{"compound": "Ni2Te3O9", "space_group": "P6_3/m", "method": "r2SCAN", "total spin moment [μB per formula unit]": 0.00}
{"compound": "VFeCoGe", "space_group": "F-43m", "method": "PBEsol", "magnetic moment [μB/formula unit]": 1.94}
{"compound": "BaZnFeF7", "space_group": "P21/c", "method": "r²SCAN+U", "net magnetisation per formula unit [μB]": 0.00}
{"compound": "RbSc4Zr2B10O2", "space_group": "P-6m2", "method": "r2SCAN", "total magnetic moment [μB/formula unit]": 0.00}
{"compound": "BiHgO2I", "space_group": "C2/c", "method": "r²SCAN+rVV10", "total magnetic moment per formula unit [μB]": 0.00}
{"compound": "La4Co2Sn5", "space_group": "C2/m", "method": "r2SCAN", "remark": "the magnetic order is undecided", "net moment [μB/formula unit]": 2.90}
{"compound": "LuCrC2", "space_group": "Pnma", "method": "r2SCAN", "net moment per formula unit [μB]": 0.74}
{"compound": "Cs4AmO6", "space_group": "R-3c", "method": "r2SCAN", "net moment per formula unit [μB]": 1.00}
{"compound": "YMnCo4", "space_group": "P6/mmm", "method": "r2SCAN", "magnetic moment per formula unit [μB]": 9.53}
{"compound": "tetragonal double perovskite Sr2GaSbO6", "method": "HSE06", "net magnetisation per formula unit [μB]": 0.00}
{"compound": "La2HfO5", "space_group": "C2/c", "method": "r2SCAN", "magnetic moment [μB per formula unit]": 0.00}
{"compound": "LiV2ReO9", "space_group": "P-3m1", "method": "r2SCAN", "net moment [μB/formula unit]": 0.00}
{"compound": "BaSr2OsO6(O2)", "space_group": "P2/m", "method": "r2SCAN", "magnetic moment [μB per formula unit]": 0.00}
{"compound": "KLi2MoF6", "space_group": "C2", "method": "r²SCAN+U", "magnetic moment per formula unit [μB]": 3.0}
{"compound": "Ba7H12", "space_group": "P-6", "method": "r2SCAN", "remark": "the magnetic order is undecided", "magnetic moment [μB/formula unit]": 2.00}
{"compound": "Ba6RuOsN6O", "space_group": "R3", "method": "HSE06", "remark": "another spin order may be lower", "total magnetic moment [μB per formula unit]": 2.00}